First-principles data

orthorhombic Fe5Sn intermetallic [Cmmm] by r2SCAN meta-GGA => magnetic moment 13.1 μB per formula unit
orthorhombic thallium nickel sulfide (Tl2Ni3S4) [Fddd] by DFT (PBE) => magnetic moment 0.00 μB per formula unit
perovskite LaPdO3 by r2SCAN meta-GGA => magnetic moment 0.00 μB per formula unit
rhombohedral manganese neptunium fluoride (MnNpF6) [R-3] by r²SCAN+U => magnetic moment 8.0 μB per formula unit
orthorhombic dysprosium ferrite (DyFeO3) [Pnma] by RPBE (remark: in its own antiferromagnetic order; 4f moments left out) => magnetic moment 0.00 μB per formula unit
FeCuN [P4/nmm] by BEEF-vdW (remark: another spin order may be lower) => magnetic moment 2.15 μB per formula unit
YGe3 [Cmcm] by r²SCAN+rVV10 => magnetic moment 0.00 μB per formula unit
tetragonal TaFeCo2 intermetallic [P4/mmm] by r2SCAN meta-GGA => magnetic moment 2.85 μB per formula unit
CuBe3S4 [Pmm2] by r²SCAN+rVV10 => magnetic moment 0.00 μB per formula unit
cubic barium lanthanum cobalt oxide (Ba2LaCoO6) [Fm-3m] by DFT (PBEsol) (remark: another spin order may be lower) => magnetic moment 2.0 μB per formula unit
cubic ZrTiRe2 intermetallic [Fm-3m] by r2SCAN meta-GGA => magnetic moment 0.00 μB per formula unit
hexagonal CsSb4O6Cl [P6/mmm] by vdW-DF3-opt2 => magnetic moment 0.00 μB per formula unit
tetragonal neodymium bismuth oxide (Nd2BiO2) [I4/mmm] by r2SCAN meta-GGA (remark: doubtful: the cell isn't fully relaxed; other calculations of this phase find no net moment) => magnetic moment 6.2 μB per formula unit
monoclinic sodium nickel oxide (NaNi3O6) [C2/m] by r²SCAN+U => magnetic moment 1.0 μB per formula unit
BaCa2MnPHF4 [R3m] by HSE06 hybrid DFT => magnetic moment 0.00 μB per formula unit
orthorhombic Mn2Co3Ni3 intermetallic [Pmm2] by DFT (PBE) (remark: another spin order may be lower) => magnetic moment 7.07 μB per formula unit
La6MgSi2 [P-62m] by r2SCAN meta-GGA => magnetic moment 0.00 μB per formula unit
cubic perovskite strontium chromite by optB88-vdW => magnetic moment 0.00 μB per formula unit
tetragonal sodium strontium antimonide (NaSrSb) [P4/nmm] by r²SCAN+rVV10 => magnetic moment 0.00 μB per formula unit
trigonal magnesium thorium neptunium oxide (MgThNpO6) [P-31c] by r²SCAN+U => magnetic moment 0.00 μB per formula unit
monoclinic calcium lutetium palladium germanide (CaLuPd6Ge) [P21/m] by r2SCAN meta-GGA => magnetic moment 0.00 μB per formula unit
Bi2HgSe2Cl4 [Pnnm] by DFT (PBEsol) => magnetic moment 0.00 μB per formula unit
Be7HgPo6Te2 [C2] by r2SCAN meta-GGA => magnetic moment 0.00 μB per formula unit
orthorhombic lithium nitridoferrate(II) (Li4FeN2) [Immm] by HSE06 hybrid DFT (remark: doubtful: the run may have ended in a false, metastable or unconverged electronic or spin state) => magnetic moment 3.18 μB per formula unit